{"formula": "Ra3Tc2O7", "sg": "I4/mmm, no. 139", "xc": "r2SCAN", "field gradient Vzz (Tc) [×10²¹ V/m²]": -5.00, "field gradient's asymmetry (Tc)": 0.00, "quadrupole coupling size (Tc) [MHz]": 15.6, "highest NQR line (Tc) [MHz]": 2.60}
{"formula": "CaCo2Si2", "sg": "I4/mmm, no. 139", "xc": "r2SCAN", "field gradient Vzz (Ca) [×10²¹ V/m²]": -1.68, "field gradient's asymmetry (Ca)": 0.00, "quadrupole coupling size (Ca) [MHz]": 1.66, "highest NQR line (Ca) [MHz]": 0.355, "field gradient Vzz (Co) [×10²¹ V/m²]": -3.05, "field gradient's asymmetry (Co)": 0.00}
{"formula": "Zr2CoPdCu", "sg": "P21/m, no. 11", "xc": "r2SCAN", "field gradient Vzz (Co) [×10²¹ V/m²]": 4.63, "field gradient's asymmetry (Co)": 0.16, "quadrupole coupling size (Co) [MHz]": 47.1, "highest NQR line (Co) [MHz]": 10.1, "field gradient Vzz (Pd) [×10²¹ V/m²]": -8.77, "field gradient's asymmetry (Pd)": 0.33}
{"formula": "PbGdAgSe3", "sg": "P21/m", "xc": "r2SCAN+rVV10", "field gradient Vzz (Ag) [×10²¹ V/m²]": 4.09, "field gradient's asymmetry (Ag)": 0.99, "field gradient Vzz (Pb) [×10²¹ V/m²]": 9.27, "field gradient's asymmetry (Pb)": 0.58, "field gradient Vzz (Gd) [×10²¹ V/m²]": -2.97, "field gradient's asymmetry (Gd)": 0.85}
{"formula": "La4GaSeS2", "sg": "P2/m, no. 10", "xc": "r2SCAN+rVV10", "field gradient Vzz (Ga) [×10²¹ V/m²]": 6.80, "field gradient's asymmetry (Ga)": 0.13, "quadrupole coupling size (Ga) [MHz]": 28.1, "highest NQR line (Ga) [MHz]": 14.1, "field gradient Vzz (Se) [×10²¹ V/m²]": 2.63, "field gradient's asymmetry (Se)": 0.97}
{"formula": "Ba2UMg2As4", "sg": "C2/m, no. 12", "xc": "r2SCAN+rVV10", "field gradient Vzz (Ba) [×10²¹ V/m²]": -2.47, "field gradient's asymmetry (Ba)": 0.25, "quadrupole coupling size (Ba) [MHz]": 14.1, "highest NQR line (Ba) [MHz]": 7.13, "field gradient Vzz (Mg) [×10²¹ V/m²]": 0.73, "field gradient's asymmetry (Mg)": 0.26}
{"formula": "NbMn2B4", "sg": "Immm, no. 71", "xc": "r2SCAN", "field gradient Vzz (Nb) [×10²¹ V/m²]": -4.00, "field gradient's asymmetry (Nb)": 0.69, "quadrupole coupling size (Nb) [MHz]": 30.9, "highest NQR line (Nb) [MHz]": 4.95, "field gradient Vzz (Mn) [×10²¹ V/m²]": -2.76, "field gradient's asymmetry (Mn)": 0.45}
{"formula": "La2Pd2Al", "sg": "C2/c, no. 15", "xc": "r2SCAN", "field gradient Vzz (La) [×10²¹ V/m²]": 9.05, "field gradient's asymmetry (La)": 0.64, "quadrupole coupling size (La) [MHz]": 45.1, "highest NQR line (La) [MHz]": 9.24, "field gradient Vzz (Pd) [×10²¹ V/m²]": 17.0, "field gradient's asymmetry (Pd)": 0.11}
{"formula": "Ba2Pt3InSn4", "sg": "P-4m2, no. 115", "xc": "r2SCAN", "field gradient Vzz (Ba) [×10²¹ V/m²]": -3.99, "field gradient's asymmetry (Ba)": 0.89, "quadrupole coupling size (Ba) [MHz]": 22.8, "highest NQR line (Ba) [MHz]": 12.8, "field gradient Vzz (In) [×10²¹ V/m²]": -10.6, "field gradient's asymmetry (In)": 0.00}
{"formula": "KAmSiS4", "sg": "P21", "xc": "r2SCAN+rVV10", "field gradient Vzz (K) [×10²¹ V/m²]": 0.91, "field gradient's asymmetry (K)": 0.42, "quadrupole coupling size (K) [MHz]": 1.32, "highest NQR line (K) [MHz]": 0.680, "field gradient Vzz (Si) [×10²¹ V/m²]": -1.03, "field gradient's asymmetry (Si)": 0.50}
{"formula": "ScRu2Al", "sg": "P4/mmm, no. 123", "xc": "r2SCAN", "field gradient Vzz (Sc) [×10²¹ V/m²]": 1.40, "field gradient's asymmetry (Sc)": 0.00, "quadrupole coupling size (Sc) [MHz]": 7.44, "highest NQR line (Sc) [MHz]": 1.59, "field gradient Vzz (Ru) [×10²¹ V/m²]": 4.03, "field gradient's asymmetry (Ru)": 0.99}
{"formula": "TiRuRhZn", "sg": "P4mm, no. 99", "xc": "r2SCAN", "field gradient Vzz (Zn) [×10²¹ V/m²]": -0.42, "field gradient's asymmetry (Zn)": 0.00, "quadrupole coupling size (Zn) [MHz]": 1.23, "highest NQR line (Zn) [MHz]": 0.370}
{"formula": "K4MnAs2S8", "sg": "P2/c, no. 13", "xc": "r2SCAN+rVV10", "field gradient Vzz (Mn) [×10²¹ V/m²]": 2.46, "field gradient's asymmetry (Mn)": 0.97, "quadrupole coupling size (Mn) [MHz]": 19.6, "highest NQR line (Mn) [MHz]": 5.21}
{"formula": "YZnF5", "sg": "C2/c, no. 15", "xc": "r2SCAN", "field gradient Vzz (Y) [×10²¹ V/m²]": -6.65, "field gradient's asymmetry (Y)": 0.23, "field gradient Vzz (Zn) [×10²¹ V/m²]": 5.35, "field gradient's asymmetry (Zn)": 0.65, "quadrupole coupling size (Zn) [MHz]": 15.8, "highest NQR line (Zn) [MHz]": 4.42}
{"formula": "Ga2NpF6", "sg": "P-3m1, no. 164", "xc": "r2SCAN+rVV10", "field gradient Vzz (Ga) [×10²¹ V/m²]": -7.08, "field gradient's asymmetry (Ga)": 0.00, "quadrupole coupling size (Ga) [MHz]": 29.3, "highest NQR line (Ga) [MHz]": 14.6, "field gradient Vzz (F) [×10²¹ V/m²]": 7.83, "field gradient's asymmetry (F)": 0.01}
{"formula": "C10H14F3NO3S", "sg": "P21, no. 4", "xc": "r2SCAN+rVV10", "field gradient Vzz (N) [×10²¹ V/m²]": -11.1, "field gradient's asymmetry (N)": 0.28, "quadrupole coupling size (N) [MHz]": 5.50, "highest NQR line (N) [MHz]": 4.51, "field gradient Vzz (S) [×10²¹ V/m²]": -21.6, "field gradient's asymmetry (S)": 0.48}
{"formula": "NiAu2Te2", "sg": "Ibam, no. 72", "xc": "r2SCAN", "field gradient Vzz (Ni) [×10²¹ V/m²]": -2.68, "field gradient's asymmetry (Ni)": 0.07, "quadrupole coupling size (Ni) [MHz]": 10.5, "highest NQR line (Ni) [MHz]": 5.25, "field gradient Vzz (Te) [×10²¹ V/m²]": -6.51}
{"formula": "YZnGa2Al", "sg": "I-4m2, no. 119", "xc": "r2SCAN", "field gradient Vzz (Ga) [×10²¹ V/m²]": -1.29, "field gradient's asymmetry (Ga)": 0.68, "quadrupole coupling size (Ga) [MHz]": 5.33, "highest NQR line (Ga) [MHz]": 2.87, "field gradient Vzz (Al) [×10²¹ V/m²]": -1.37, "field gradient's asymmetry (Al)": 0.00}
{"formula": "CsKSiTeS2", "sg": "C2/m, no. 12", "xc": "r2SCAN+rVV10", "field gradient Vzz (Cs) [×10²¹ V/m²]": 2.79, "field gradient's asymmetry (Cs)": 0.16, "quadrupole coupling size (Cs) [MHz]": 0.231, "highest NQR line (Cs) [MHz]": 0.049, "field gradient Vzz (K) [×10²¹ V/m²]": 1.38, "field gradient's asymmetry (K)": 0.55}
{"formula": "Na3Li2RuO6", "sg": "C2/m, no. 12", "xc": "r2SCAN", "field gradient Vzz (Li) [×10²¹ V/m²]": 0.04, "field gradient's asymmetry (Li)": 0.41, "quadrupole coupling size (Li) [MHz]": 0.041, "highest NQR line (Li) [MHz]": 0.021, "field gradient Vzz (Ru) [×10²¹ V/m²]": -4.12, "field gradient's asymmetry (Ru)": 0.73}
{"formula": "Ir6Zn5Si", "sg": "Immm", "xc": "r2SCAN", "field gradient Vzz (Si) [×10²¹ V/m²]": 0.76, "field gradient's asymmetry (Si)": 0.85}
{"formula": "Sr2Pd3Al9", "sg": "C2/c, no. 15", "xc": "r2SCAN", "field gradient Vzz (Sr) [×10²¹ V/m²]": 0.47, "field gradient's asymmetry (Sr)": 0.67, "quadrupole coupling size (Sr) [MHz]": 3.48, "highest NQR line (Sr) [MHz]": 0.559}
{"formula": "Ra2CeNbO6", "sg": "C2/m, no. 12", "xc": "r2SCAN+U", "field gradient Vzz (Ra) [×10²¹ V/m²]": -3.12, "field gradient's asymmetry (Ra)": 0.72, "field gradient Vzz (Nb) [×10²¹ V/m²]": 0.19, "field gradient's asymmetry (Nb)": 0.53, "quadrupole coupling size (Nb) [MHz]": 1.47, "highest NQR line (Nb) [MHz]": 0.239}
{"formula": "C15 Laves phase BaPd2", "sg": "Fd-3m", "xc": "r2SCAN", "field gradient Vzz (Ba) [×10²¹ V/m²]": 0.00}
{"formula": "Ti2Pd8Ge", "sg": "Immm, no. 71", "xc": "r2SCAN", "field gradient Vzz (Ti) [×10²¹ V/m²]": -2.16, "field gradient's asymmetry (Ti)": 0.66, "quadrupole coupling size (Ti) [MHz]": 12.9, "highest NQR line (Ti) [MHz]": 2.64, "field gradient Vzz (Ge) [×10²¹ V/m²]": 6.98, "field gradient's asymmetry (Ge)": 0.77}
{"formula": "Sc3Zr2N4", "sg": "R-3m", "xc": "r2SCAN", "field gradient Vzz (Zr) [×10²¹ V/m²]": -0.78, "field gradient's asymmetry (Zr)": 0.00, "quadrupole coupling size (Zr) [MHz]": 3.32, "highest NQR line (Zr) [MHz]": 0.997}
{"formula": "Cs2AuO2", "sg": "I4/mmm", "xc": "r2SCAN+rVV10", "field gradient Vzz (Cs) [×10²¹ V/m²]": 5.67, "quadrupole coupling size (Cs) [MHz]": 0.470}
{"formula": "CuIn5S8", "sg": "F-43m", "xc": "r2SCAN", "field gradient Vzz (Cu) [×10²¹ V/m²]": 0.00}
{"formula": "FrLuZnTe3", "sg": "Cmcm, no. 63", "xc": "r2SCAN+rVV10", "field gradient Vzz (Fr) [×10²¹ V/m²]": 12.3, "field gradient's asymmetry (Fr)": 0.37, "field gradient Vzz (Lu) [×10²¹ V/m²]": 7.80, "field gradient's asymmetry (Lu)": 0.25, "quadrupole coupling size (Lu) [MHz]": 659, "highest NQR line (Lu) [MHz]": 140}
{"formula": "Hf2PdGe2", "sg": "C2/m", "xc": "r2SCAN", "field gradient Vzz (Pd) [×10²¹ V/m²]": -2.95, "field gradient's asymmetry (Pd)": 0.66, "quadrupole coupling size (Pd) [MHz]": 47.1, "highest NQR line (Pd) [MHz]": 13.2}
{"formula": "NbS2", "sg": "Cmcm", "xc": "r2SCAN+rVV10", "field gradient Vzz (Nb) [×10²¹ V/m²]": -7.88, "field gradient's asymmetry (Nb)": 0.10, "quadrupole coupling size (Nb) [MHz]": 61.0, "highest NQR line (Nb) [MHz]": 10.2, "field gradient Vzz (S) [×10²¹ V/m²]": -3.60, "field gradient's asymmetry (S)": 0.02}
{"formula": "ordered Hf0.5Zr0.125Ti0.375", "sg": "Pmm2, no. 25", "xc": "r2SCAN", "field gradient Vzz (Zr) [×10²¹ V/m²]": 2.42, "field gradient's asymmetry (Zr)": 0.26, "quadrupole coupling size (Zr) [MHz]": 10.3, "highest NQR line (Zr) [MHz]": 3.04}